Compound & Symmetry & Case & Theory & Result \\
\hline
Pt6RhTi2 & C2/m & - & r2SCAN & R(450 nm) 64 %; R(550 nm) 63 %; R(633 nm) 61 %; R(650 nm) 62 % \\
AgS4ScSn & Imma & at T = 600 K & r2SCAN & phonon thermal conductivity along the a axis 1.2 W m-1 K-1; b-direction phonon thermal conductivity kph 1.1 W m-1 K-1; κL along c 1.1 W m-1 K-1 \\